Within GGA-PBEsol, AlAg₂F₅ (space group Immm, orthorhombic) is found to have a volume of 12.8 Å³ per atom. Within r²SCAN, Cu₂DyTbO₂Se₂ (space group P4mm, tetragonal) is found to have a nearest neighbours (Dy–O) of 2.23 Å, a nearest neighbours (Tb–O) of 2.25 Å and a nearest neighbours (Cu–Se) of 2.50 Å. Within HSE06, fluorite europous fluoride (temperature: 300) is found to have a share of the heat-carrying phonons' scattering that is by four-phonon collisions at 300 K by the Boltzmann equation in HSE06 of 8.9 % and a free path beyond which half of the heat is carried at 300 K by the Boltzmann equation in HSE06 of 21.4 nm. Within r2SCAN+U, CrGaSbO₆ (space group P4₂nm, tetragonal) (absolute temperature 600 K) is found to have a lattice thermal conductivity (a) of 7.3 W/(m K), a lattice thermal conductivity (b) of 7.3 W/(m K) and a lattice thermal conductivity (c) of 7.5 W/(m K). Sn substituting for In (site 1 of 2) in In2AlAs3 (space group P63mc) (1 in 16) was studied in HSE06 (remark: doubtful), where its calculated widest gap near the Fermi level equals 0.661 eV. thiogallate-type cadmium aluminum sulfide was studied in HSEsol, where its calculated least direct gap equals 4.01 eV, its density equals 3.16 g/cm³ and its energy above competing phases equals 22 meV/atom. In the lab, it shows a band gap of 4.2 eV (tetragonal, approximate) and a density of 3.06 g/cm³ (thiogallate). SrPdPt2Ga4 (space group R-3m) was studied in r²SCAN, where its reflectance (450 nm) equals 40 %, its reflectance (550 nm) equals 62 %, its reflectance (633 nm) equals 64 % and its reflectance (650 nm) equals 65 %. InScZnS₃ (space group Cmcm, orthorhombic) was studied in r²SCAN, where its energy above hull equals 94 meV/atom, its cohesive energy equals 4.06 eV/atom and its density equals 3.99 g/cm³. Within HSE06, a (100) slab of Ba₂Si₃O₈ (dibarium trisilicate) (space group P2₁, monoclinic) (top layer O, then Ba, from the bulk band edges) is found to have a surface ionization energy of 7.18 eV. Within r2SCAN+U, Cs8Mo3O12(AsO4) (space group P1) is found to have a shear modulus of 9 GPa and a Young's modulus of 24 GPa. Within r²SCAN, Li2Cr3PaN6 (space group C2/m) is found to have a plasma frequency of 0.90 eV, a rms Fermi velocity of 1.24 ×10⁵ m/s, a resistivity times mean free path of 80.2 ×10⁻¹⁶ Ω m², a lowest plasma frequency of 0.73 eV, a highest plasma frequency of 1.11 eV and a resistivity times mean free path along best axis of 56.1 ×10⁻¹⁶ Ω m². In₃Zr₁₃ (space group Amm2, orthorhombic) was studied in r²SCAN, where its plasma frequency equals 2.58 eV, its rms Fermi velocity equals 2.41 ×10⁵ m/s, its resistivity times mean free path equals 18.8 ×10⁻¹⁶ Ω m², its lowest plasma frequency equals 1.95 eV, its highest plasma frequency equals 2.93 eV and its resistivity times mean free path along best axis equals 15.0 ×10⁻¹⁶ Ω m². Within r2SCAN+rVV10, La₆GeSb₂Se₃ (space group C2/m, monoclinic) is found to have an electrons per atom (filled shells, La 5d) of 2.0, an electrons per atom (filled shells, La 4f) of 0.2, a band centre from the Fermi level (filled shells, La 4f) of -2.04 eV, an electrons per atom (filled shells, Ge 4s) of 1.4, a band centre from the Fermi level (filled shells, Ge 4s) of -7.60 eV and an electrons per atom (filled shells, Ge 4p) of 3.0. TcSrO₃ (space group C2/c, monoclinic) was studied in r²SCAN, where its net magnetic moment equals 0.00 μB per atom. Ga₉Ni₂Ca (space group P6/mmm, hexagonal) was studied in r²SCAN, where its calculated band gap equals 0.00 eV. double perovskite MnNiLu₂O₆ (absolute temperature 600 K) was studied in r2SCAN+U, where its cubic forces at classical thermal displacements percent of harmonic equals 20, its four phonon percent of heat carrying phonons scattering equals 15 and its tunnelling percent of conductivity equals 17.